MgGeO3 [R32] by rigid-ion Morse (force field) → bulk modulus B 197 GPa; vs experiment: MgGeO3 (ilmenite, R-3): bulk modulus = 187 GPa (powder, isothermal, K' assumed 4, cubic anvil press XRD)
BiNbO4 [C2/c] by r2SCAN shifted to the HSE06 gap+SOC → refractive index (589 nm, 22° from c) 2.13, refractive index along the b axis at 589 nm 2.60, refractive index at 589 nm in a direction 43° from the a axis 2.62
YMoC2 [Pnma] by DFT-r2SCAN → real part of the dielectric function at 633 nm 3.6, imaginary part of the dielectric constant at a wavelength of 633 nm 19
scheelite SrWO4 [I41/a, No. 88] by revPBE → enthalpy of formation -2.56 eV/atom; vs experiment: formation enthalpy = -1635 kJ/mol (298 K)
MoGa [I41/amd, No. 141] by DFT-r2SCAN → enthalpy of formation 0.12 eV/atom
MgO, Sc_Mg-V_Mg complex by DFT-HSE06 → binding energy of the complex (Fermi energy at the valence band edge, energy cost of separating the pair) 0.03 eV, binding energy of the complex (Fermi energy at mid-gap, energy cost of separating the pair) 1.05 eV, binding energy of the complex (Fermi energy at the conduction band edge, energy cost of separating the pair) 0.77 eV, binding energy of the complex (neutral pair from neutral constituents, energy cost of separating the pair) 6.25 eV
Ba2CaAl [P4mm, No. 99] by MACE-MPA-0 (machine-learned potential) → lowest zone-centre optic mode frequency (negative when imaginary) 42.23 1/cm
Ba2N [R-3m] by r2SCAN+rVV10 → phonon free energy F_ph(50 K) 23 meV/atom, phonon free energy F_ph(100 K) 16 meV/atom, phonon free energy F_ph(200 K) -11 meV/atom, phonon free energy F_ph(298 K) -49 meV/atom, phonon free energy F_ph(600 K) -209 meV/atom, phonon free energy F_ph(1000 K) -482 meV/atom